Cd2Ge2As3P (C2, No. 5), O atom occupying an As lattice site (O_As), 4c site (0.25, 0.26, 0.72), most favorable growth conditions for this defect / r²SCAN+rVV10 with HSE06 band edges (remark: further charges may be stable) / formation energy with Fermi level at valence band top (charge +1) 1.68 eV / formation energy with Fermi level at valence band top (charge 0) 2.10 eV / formation energy with Fermi level at valence band top (charge -1) 2.46 eV
CuGaTeS (Cc, No. 9), interstitial H (H_i), under the most favorable growth conditions for the defect / r²SCAN with HSE06 band edges (remark: further charges may be stable) / formation energy with Fermi level at valence band top (charge +1) 1.11 eV / formation energy with Fermi level at valence band top (charge 0) 2.08 eV / formation energy with Fermi level at valence band top (charge -1) 2.85 eV
BiSbTe3 (P2/m), Sb on Bi's site, in the growth that favours it most / r²SCAN+rVV10 with HSE06 band edges / formation energy with Fermi level at valence band top (charge 0) 0.01 eV
K2TeI6 (P21/c, No. 14), interstitial H (H_i), under the most favorable growth conditions for the defect / r²SCAN+rVV10 with HSE06 band edges / formation energy with Fermi level at valence band top (charge +1) 0.51 eV / formation energy with Fermi level at valence band top (charge 0) 1.70 eV / formation energy with Fermi level at valence band top (charge -1) 3.17 eV
double perovskite Ba2DySbO6, Si atom occupying a Sb lattice site (Si_Sb), under the most favorable growth conditions for the defect / r²SCAN with HSE06 band edges (remark: further charges may be stable) / formation energy with Fermi level at valence band top (charge 0) 3.03 eV / formation energy with Fermi level at valence band top (charge -1) 4.45 eV
CdGa4Sb4Se (R3m, No. 160), missing Se atom (V_Se), under the most favorable growth conditions for the defect / r²SCAN+rVV10 with HSE06 band edges / formation energy with Fermi level at valence band top (charge +2) 2.10 eV / formation energy with Fermi level at valence band top (charge +1) 2.14 eV / formation energy with Fermi level at valence band top (charge 0) 1.46 eV / formation energy with Fermi level at valence band top (charge -1) 2.10 eV / formation energy with Fermi level at valence band top (charge -2) 2.75 eV
CuPt-ordered Ga2AsP (R3m), O on P's site, in the growth that favours it most / r²SCAN with HSE06 band edges (remark: further charges may be stable) / formation energy with Fermi level at valence band top (charge +1) 1.39 eV / formation energy with Fermi level at valence band top (charge 0) 2.37 eV / formation energy with Fermi level at valence band top (charge -1) 3.22 eV
BaAsSe3 (P21/c), F on Se's site, site 4e at 0.13 0.19 0.95, in the growth that favours it most / r²SCAN+rVV10 with HSE06 band edges (remark: further charges may be stable) / formation energy with Fermi level at valence band top (charge +1) 0.56 eV / formation energy with Fermi level at valence band top (charge -1) 2.44 eV
Sr2AlGeP (P21/m, No. 11), missing P atom (V_P), under the most favorable growth conditions for the defect / r²SCAN+rVV10 with HSE06 band edges (remark: further charges may be stable) / formation energy with Fermi level at valence band top (charge +2) 0.33 eV / formation energy with Fermi level at valence band top (charge +1) 0.06 eV / formation energy with Fermi level at valence band top (charge 0) 0.73 eV
PbC12N4H10Br2 (P-1, No. 2), P atom occupying a N lattice site (P_N), Wyckoff 2i, x = 0.49, y = 0.56, z = 0.47, at equilibrium with the decomposition phases / r²SCAN+rVV10 with HSE06 band edges / formation energy with Fermi level at valence band top (charge 0) 1.38 eV / formation energy with Fermi level at valence band top (charge -1) 3.96 eV
marcasite-type FeSe2, I atom occupying a Se lattice site (I_Se), under the most favorable growth conditions for the defect / r²SCAN with HSE06 band edges / formation energy with Fermi level at valence band top (charge +1) 2.15 eV / formation energy with Fermi level at valence band top (charge 0) 3.72 eV
Ca2ZnO3 (Cmc21, No. 36), Al atom occupying a Zn lattice site (Al_Zn), under the most favorable growth conditions for the defect / r²SCAN with HSE06 band edges / formation energy with Fermi level at valence band top (charge +1) -2.77 eV / formation energy with Fermi level at valence band top (charge 0) 1.23 eV / formation energy with Fermi level at valence band top (charge -1) 5.85 eV
ordered MoSe0.5S1.5 (P3m1, No. 156), Nb atom occupying a Mo lattice site (Nb_Mo), 1a site (0, 0, 0), most favorable growth conditions for the defect / r²SCAN+rVV10 with HSE06 band edges / formation energy with Fermi level at valence band top (charge 0) 0.19 eV / formation energy with Fermi level at valence band top (charge -1) 0.28 eV
Sr2Sb2O2Se3 (C2/m, No. 12), Li atom occupying a Sr lattice site (Li_Sr), under the most favorable growth conditions for the defect / r²SCAN with HSE06 band edges (remark: By its imaginary polar vibration the perfect crystal would distort at 0 K, and these numbers are for the undistorted form) / formation energy with Fermi level at valence band top (charge 0) 0.41 eV / formation energy with Fermi level at valence band top (charge -1) 0.42 eV
ordered In0.75Al0.25Sb (P-43m, No. 215), Sn atom occupying an In lattice site (Sn_In), under the most favorable growth conditions for the defect / r²SCAN+rVV10 with HSE06 band edges / formation energy with Fermi level at valence band top (charge +1) -0.22 eV / formation energy with Fermi level at valence band top (charge 0) 0.62 eV / formation energy with Fermi level at valence band top (charge -1) 2.21 eV
AgMg2InSe4 (I-42m, No. 121), Ag-on-Mg antisite defect (Ag_Mg), under the most favorable growth conditions for the defect / r²SCAN+rVV10 with HSE06 band edges / formation energy with Fermi level at valence band top (charge 0) 0.66 eV / formation energy with Fermi level at valence band top (charge -1) 1.60 eV